{"compound": "MgCd₃S₄", "space_group": "Pmn2₁", "method": "r2SCAN", "total magnetic moment [μB per formula unit]": 0.00}